First-principles data

* Al2CuIr2MnZr2 (Fmm2): MACE-MPA-0 (machine-learned potential) cell volume 995.1 Å³, number of formula units Z 8, volume per atom 15.55 Å³
* Ta7W (R-3m): DFT-PBEsol volume of the unit cell (hexagonal axes, 24 atoms) 416.8 Å³
* ZnTe (F-43m): RPBE volume of the unit cell 244.5 Å³, number of atoms in the cell 8, volume per atom 30.56 Å³
* Ag2CaLa (Fm-3m): DFT-r2SCAN unit cell volume 421.9 Å³, number of formula units Z 4
* AlBaGe (P6_3/mmc): DFT-r2SCAN unit cell volume (6 atoms) 170.3 Å³, volume per atom 28.39 Å³
* AuPt4 (I4/m): PET-OMAD-S (machine-learned potential) conventional cell volume (10 atoms) 153.9 Å³
* Ti3In3Al2 (P-62m): DFT-PBEsol conventional cell volume (Z = 1) 144.9 Å³
* Au4CaMg2 (I4/mmm): DFT-r2SCAN volume of the conventional unit cell 274.1 Å³, number of atoms in the cell 14
* Ga3RuSr2 (P6_3/mmc): DFT-r2SCAN conventional cell volume (12 atoms) 259.1 Å³
* AuIn (P6_3/mmc): DFT-r2SCAN unit cell volume 89.54 Å³, number of atoms in the cell 4, volume per atom 22.38 Å³
* Al2Au2SeTe3 (P3m1): rVV10 cell volume V 226.5 Å³, number of formula units Z 1
* CsHMnO3 (Cmcm): r²SCAN+U cell volume V 341.3 Å³, number of atoms in the cell 24, volume per atom 14.22 Å³
* Fe9TaW2 (R-3m): DFT-r2SCAN cell volume V (hexagonal axes) 463.3 Å³, number of atoms in the cell 36, volume per atom 12.87 Å³
* orthorhombic perovskite CaO3V: MACE-MPA-0 (machine-learned potential) cell volume V (20 atoms) 226.6 Å³
* Ba2AuBi (I4/mmm): r²SCAN+rVV10 conventional cell volume (Z = 4) 572.2 Å³, volume per atom 35.76 Å³
* Mg2Co3In (Cmmm): DFT-PBEsol volume of the conventional unit cell (Z = 2) 164.3 Å³